| crystal | symmetry | theory | lowest optical-branch frequency at the BZ center (negative for an imaginary mode) [cm⁻¹] | phonon contribution to the basal-plane electrical resistivity at 300 K [μΩ cm] | phonon-limited electrical resistivity ρ_c at 300 K [μΩ cm] | dimensionless electron–phonon coupling λ_el-ph | electron mean free path λ (300 K) [nm] |
|---|---|---|---|---|---|---|---|
| SrAl₄ | #139 | PBEsol | 68.22 | 16.35 | 46.28 | 0.339 | 10.72 |